First-principles data

Compound  Symmetry  Theory  Atomic volume [Å³/atom]
Pd7GaGe2  I4/mmm  r2SCAN  15.7
trigonal Pu3Br7Cl  P3m1, No. 156  r²SCAN+rVV10  35.6